Ca<sub>2</sub>In<sub>2</sub>S<sub>5</sub>, two-dimensional (2D) nanosheet, two layers, turned 180°, S over S / rVV10 / interlayer binding energy of the bilayer 0.182 J/m²